Computed values

Compound, Symmetry, Theory, Result
Ru2ZrIn, Fm-3m, GGA-PBEsol, cell volume (Z = 4) 262.9 Å³
Ge2SSe, Pm, rev-vdW-DF2, cell volume 356.2 Å³; number of formula units Z 4
AuPbAs, "P3m1, #156", HSE12s, cell volume 72.94 Å³; number of formula units Z 1
NaAgGaBO4, "I-4, #82", SevenNet-l3i5 (machine-learned potential), cell volume (16 atoms) 181.6 Å³; volume per atom 11.35 Å³
LiTi2Ir3, "P4/mmm, #123", HSE, cell volume (6 atoms) 82.85 Å³
Al8Ge, "I4/mmm, #139", PBEsol+D3(BJ), cell volume (Z = 2) 284.4 Å³
SrCu9Ge4, "I4/mcm, #140", r²SCAN, cell volume (Z = 4) 801.9 Å³
Ba7LaTa15TcO48, "P3, #143", PBE0, cell volume (72 atoms) 1108 Å³
ordered Mg0.2Zn0.8O, "R-3m, #166", rigid-ion Morse (force field), cell volume (hexagonal axes) 274.4 Å³; number of atoms in the cell 30
Li2RuRh3Ga2, Pn-3m, r²SCAN, cell volume (16 atoms) 205.4 Å³; volume per atom 12.84 Å³
MgTiIr2, "Fm-3m, #225", r²SCAN, cell volume (Z = 4) 233.0 Å³
InAl3As2P2, "Pmm2, #25", r²SCAN, cell volume 182.7 Å³; number of atoms in the cell 8
Rb2PtF6, P-3m1, r²SCAN, cell volume 146.2 Å³; number of formula units Z 1
Ca2IrPt3Al4, "P-4m2, #115", r²SCAN, cell volume 184.2 Å³; number of atoms in the cell 10
SrNiHf2O6, "Cmcm, #63", r2SCAN+U, cell volume 512.4 Å³; number of atoms in the cell 40
PbLu2F8, "P21/m, #11", HSE, cell volume (22 atoms) 296.6 Å³
Mg4GeSe5, "I4/m, #87", PET-OMAD-S (machine-learned potential), cell volume (Z = 2) 410.9 Å³
Hf2MnPd, Fm-3m, vdW-DF-cx, cell volume (Z = 4) 262.7 Å³
LiSbPoO6, "P312, #149", vdW-DF-cx, cell volume (9 atoms) 117.7 Å³; volume per atom 13.08 Å³
Ta4W, "R-3m, #166", HSE03, cell volume (hexagonal axes) 263.8 Å³; number of formula units Z 3
TaWMo2Si8, "I-4m2, #119", GGA-PBEsol, cell volume 326.7 Å³; number of formula units Z 2; volume per atom 13.61 Å³
SiOI2, Pna21, r²SCAN, cell volume 588.2 Å³; number of atoms in the cell 16
MgZnSi2Sb2As2, C2, mBEEF, cell volume 407.8 Å³; number of formula units Z 2
In3P2As, "Immm, #71", GFN1-xTB (tight binding), cell volume 236.6 Å³; number of formula units Z 2